Simulation summary

When N replacing O (N(O)) in Zn₄V₂O₉ (space group No. 4) (2a site, fractional coordinates 0.01, 0.18, 0.08, growth limit where the defect forms most readily) is calculated with r2SCAN with HSE06 band edges, the formation energy with Fermi level at valence band top (charge +2) is 1.38 eV and the formation energy with Fermi level at valence band top (charge -1) is 4.67 eV. When Mg replacing Al (Mg(Al)) in BaAl₂(P₂O₇)₂ (space group No. 2) (growth conditions most conducive to defect formation) is calculated with r2SCAN with HSE06 band edges (remark: further charges may be stable), the formation energy with Fermi level at valence band top (charge 0) is 1.59 eV and the formation energy with Fermi level at valence band top (charge -1) is 3.44 eV. When Ca on Na's site in Na2AuSb (space group Cmcm) (in the growth that favours it most) is calculated with r2SCAN+rVV10 with HSE06 band edges (remark: further charges may be stable), the formation energy with Fermi level at valence band top (charge +1) is -0.25 eV and the formation energy with Fermi level at valence band top (charge 0) is 0.40 eV. When interstitial Si (Siᵢ) in Cu₂SiTe₃ (space group No. 9) (growth conditions most conducive to defect formation) is calculated with r2SCAN+rVV10 with HSE06 band edges, the formation energy with Fermi level at valence band top (charge +2) is 1.98 eV, the formation energy with Fermi level at valence band top (charge 0) is 2.43 eV and the formation energy with Fermi level at valence band top (charge -2) is 4.06 eV. We ran r2SCAN with HSE06 band edges on Pr replacing Y (Pr(Y)) in Y₃Cu₃Sb₄ (space group No. 220) (growth conditions most conducive to defect formation) and found that its formation energy with Fermi level at valence band top (charge 0) is 0.22 eV. When Cl replacing O (Cl(O)) in Rb₂WO₄ (space group No. 12) (8j site at (0.14, 0.27, 0.08), most favorable growth conditions for the defect) is calculated with r2SCAN with HSE06 band edges (remark: further charges may be stable), the formation energy with Fermi level at valence band top (charge +1) is -1.30 eV, the formation energy with Fermi level at valence band top (charge 0) is 2.84 eV and the formation energy with Fermi level at valence band top (charge -1) is 7.94 eV. When Cu replacing Mg (Cu(Mg)) in cubic Mg₃N₂ (growth conditions most conducive to defect formation) is calculated with r2SCAN with HSE06 band edges (remark: further charges may be stable), the formation energy with Fermi level at valence band top (charge 0) is 2.37 eV and the formation energy with Fermi level at valence band top (charge -1) is 4.00 eV. When F on O's site in MgAl2O4 (space group Cmcm) (site 4c at 0 0.45 0.25, in the growth that favours it most) is calculated with r2SCAN with HSE06 band edges (remark: further charges may be stable), the formation energy with Fermi level at valence band top (charge +1) is -3.60 eV and the formation energy with Fermi level at valence band top (charge -1) is 10.75 eV. When Ce replacing Hf (Ce(Hf)) in HfS₂ (space group No. 194) (growth conditions most conducive to defect formation) is calculated with r2SCAN+rVV10 with HSE06 band edges, the formation energy with Fermi level at valence band top (charge 0) is 1.22 eV and the formation energy with Fermi level at valence band top (charge -1) is 2.81 eV. We ran r2SCAN with HSE06 band edges on interstitial Mg (Mgᵢ) in columbite MgNb₂O₆ (growth conditions most conducive to defect formation) and found that its formation energy with Fermi level at valence band top (charge +2) is -6.07 eV and its formation energy with Fermi level at valence band top (charge +1) is -1.91 eV. When Sn replacing Bi (Sn(Bi)) in monazite-type BiPO₄ (space group No. 14) (growth conditions most conducive to defect formation) is calculated with r2SCAN with HSE06 band edges, the formation energy with Fermi level at valence band top (charge 0) is 1.59 eV and the formation energy with Fermi level at valence band top (charge -1) is 3.80 eV. When N replacing O (N(O)) in SrY₂O₄ (space group No. 227) (growth conditions most conducive to defect formation) is calculated with r2SCAN with HSE06 band edges, the formation energy with Fermi level at valence band top (charge +2) is -0.23 eV, the formation energy with Fermi level at valence band top (charge +1) is 0.78 eV, the formation energy with Fermi level at valence band top (charge 0) is 2.20 eV and the formation energy with Fermi level at valence band top (charge -1) is 4.46 eV. We ran r2SCAN with HSE06 band edges on Fe replacing Pt (Fe(Pt)) in Na₂PtSe₂ (space group No. 36) (growth conditions most conducive to defect formation) and found that its formation energy with Fermi level at valence band top (charge +1) is 0.33 eV and its formation energy with Fermi level at valence band top (charge 0) is 0.82 eV. We ran r2SCAN+rVV10 with HSE06 band edges on Br on Se's site in KAuSe (space group Cmcm) (in the growth that favours it most) and found that its formation energy with Fermi level at valence band top (charge +1) is 1.23 eV and its formation energy with Fermi level at valence band top (charge -1) is 3.48 eV. When C replacing N (C(N)) in pyrite-type GeN₂ (reservoirs: phases into which the host would decompose) is calculated with r2SCAN with HSE06 band edges (remark: further charges may be stable), the formation energy with Fermi level at valence band top (charge -1) is 2.38 eV. We ran r2SCAN with HSE06 band edges on Sm replacing Ba (Sm(Ba)) in monoclinic Ba₂TiO₄ (4e position (0.03, -0.0, 0.3), grown under conditions most conducive to this defect) and found that its formation energy with Fermi level at valence band top (charge +1) is -3.67 eV, its formation energy with Fermi level at valence band top (charge -2) is 11.73 eV and its formation energy with Fermi level at valence band top (charge -3) is 17.83 eV. When C replacing O (C(O)) in thortveitite-type Zn₂P₂O₇ (2c position, (x, y, z) = (0, 0, 0.5), growth chemical potentials minimizing the defect's E_form) is calculated with r2SCAN with HSE06 band edges, the formation energy with Fermi level at valence band top (charge +1) is 2.16 eV, the formation energy with Fermi level at valence band top (charge -1) is 6.58 eV and the formation energy with Fermi level at valence band top (charge -2) is 9.95 eV. We ran r2SCAN+rVV10 with HSE06 band edges on Te replacing Sb (Te(Sb)) in InSb₂S₄Cl (space group No. 12) (4i site at (0.2, 0, 0.1), under the growth conditions most favorable for the defect) and found that its formation energy with Fermi level at valence band top (charge +1) is -0.75 eV and its formation energy with Fermi level at valence band top (charge -1) is 2.21 eV. We ran r2SCAN with HSE06 band edges on Zr on La's site in BaLa2PtO5 (space group P4/mbm) (in the growth that favours it most) (remark: further charges may be stable) and found that its formation energy with Fermi level at valence band top (charge +1) is 0.87 eV, its formation energy with Fermi level at valence band top (charge 0) is 3.67 eV, its formation energy with Fermi level at valence band top (charge -1) is 6.36 eV, its formation energy with Fermi level at valence band top (charge -2) is 9.37 eV and its formation energy with Fermi level at valence band top (charge -3) is 12.09 eV. We ran r2SCAN with HSE06 band edges on Er on the Pd site in PdB$_2$O$_4$ (space group I-42d) (site 4a at 0 0 0, in the growth that favours it most) (remark: further charges may be stable) and found that its formation energy with Fermi level at valence band top (charge +1) is -0.16 eV and its formation energy with Fermi level at valence band top (charge 0) is 2.03 eV. We ran r2SCAN+rVV10 with HSE06 band edges on I replacing Se (I(Se)) in Rb₂Se₂ (space group No. 189) (Wyckoff site 4h, x = 1/3, y = 2/3, z = 0.2, optimal growth conditions for forming this defect) (remark: further charges may be stable) and found that its formation energy with Fermi level at valence band top (charge +1) is 0.63 eV, its formation energy with Fermi level at valence band top (charge 0) is 0.62 eV and its formation energy with Fermi level at valence band top (charge -1) is 1.70 eV. When interstitial H in K2Zn(H2P2O7)2·2H2O (space group P-1) (in the growth that favours it most) is calculated with r2SCAN with HSE06 band edges, the formation energy with Fermi level at valence band top (charge +1) is -2.22 eV. We ran r2SCAN with HSE06 band edges on C replacing O (C(O)) in WO₃ (space group No. 113) (4e position (0.24, 0.74, 0.51), grown under conditions most conducive to this defect) (remark: further charges may be stable; The perfect crystal gains by a distortion that a defect or a carrier set off in another calculation, so it is probably unstable at 0 K, and these numbers are for the undistorted form) and found that its formation energy with Fermi level at valence band top (charge +4) is -6.42 eV. When interstitial Pt (Ptᵢ) in Mg₂Pt₃O₈ (space group No. 12) (reservoirs: phases into which the host would decompose) is calculated with r2SCAN with HSE06 band edges (remark: further charges may be stable), the formation energy with Fermi level at valence band top (charge +2) is 3.05 eV, the formation energy with Fermi level at valence band top (charge +1) is 4.40 eV, the formation energy with Fermi level at valence band top (charge 0) is 5.59 eV, the formation energy with Fermi level at valence band top (charge -1) is 7.45 eV and the formation energy with Fermi level at valence band top (charge -2) is 10.32 eV.